Simulation summary

| formula | symmetry | method | result |
|---|---|---|---|
| TlSe-type KInS2 | - | MACE-MPA-0 (machine-learned potential) | unit cell volume (16 atoms) 428.8 Å³ |
| Ag1 Hf1 Zn2 | Immm | SOGGA | unit cell volume 126.5 Å³; number of formula units Z 2 |
| Al2 C1 Co1 Ti3 | Fd-3m | GGA-PBE | unit cell volume 1493 Å³; number of formula units Z 16 |
| Br1 I2 Sc1 | C2/m | r2SCAN+D3(BJ) | unit cell volume 562.8 Å³; number of formula units Z 4 |
| Bi1 Sb1 Se2 Te1 | R3m | RPBE+D3 | unit cell volume (hexagonal axes, 15 atoms) 455.3 Å³ |
| ordered Hf0.6Zr0.2Ti0.2N | Imm2 | PET-OMAD-S (machine-learned potential) | unit cell volume 221.6 Å³; number of atoms in the cell 20 |
| As4 In5 N1 | I4/mmm | PET-OMat-S (machine-learned potential) | unit cell volume (Z = 2) 440.8 Å³ |
| Cs2CuSb | Cmcm | HSE06 hybrid DFT | unit cell volume 660.0 Å³; number of atoms in the cell 16 |